DFT results

In5S8Zn (F-43m, no. 216) | r²SCAN | resistivity rise at 300 K 0.37 % per K | resistivity at 77 K 11 μΩ cm | resistivity of 8nm wire along best of three axes at 300 K 100 μΩ cm | current weighted mean free path at 300 K 5.2 nm | Drude lifetime at 300 K 8.1 fs | electronic thermal conductivity by Wiedemann Franz at 300 K 10 W/(m K)